Simulation summary

compound & space group & theory & remark & EO coefficient r22 [pm/V] & EO coefficient r31 [pm/V] & EO coefficient r21 [pm/V] & EO coefficient r11 [pm/V] & EO coefficient r51 [pm/V] & EO coefficient r61 [pm/V] \\
\hline
Bi$_2$O$_2$(SO$_3$) & #1 & r2SCAN meta-GGA & signs depend on the cell's orientation & 11.1 & -9.40 & -6.89 & -6.72 & 5.46 & 3.88 \\